We ran r2SCAN+rVV10 on cubic LaZn (100)/rhombohedral barium hexafluorotitanate (10-10) (remark: this method failed a lab check: work of separation) and found that its work of separation is 1.12 J/m².